Computed values

Formula, Space group, Method, Bulk modulus K [GPa]
BiCaCd2GeNa, #11, r²SCAN, 43
Al2CTe, #122, r²SCAN, 96
GePd3Sr2, #166, r²SCAN, 84
V4Pt5Zn, P4/mmm, r²SCAN, 212
NiCuSn4, P4/mmm, SevenNet-0 (machine-learned potential), 63
Eu2MgIrO6, P21/c, r²SCAN, 163
GeSc2Te, #194, PBEsol, 75
PdSiTe4, #12, r2SCAN+rVV10, 45